{"formula": "C13H10ClFO3S2", "sg": "P-1", "xc": "r²SCAN+rVV10", "electric field gradient Vzz at Cl [×10²¹ V/m²]": 36.5, "Cl quadrupolar asymmetry parameter ηQ": 0.15, "magnitude of CQ(Cl) [MHz]": 72.1, "highest pure quadrupole resonance frequency of chlorine [MHz]": 36.2, "electric field gradient Vzz at F [×10²¹ V/m²]": 27.6, "F quadrupolar asymmetry parameter ηQ": 0.20}
{"formula": "RhTaTi", "sg": "C2/m", "xc": "r²SCAN", "DOS at EF with SOC [per eV per atom]": 0.69, "spin-orbit-corrected cohesive energy E_coh [eV per atom]": 6.31}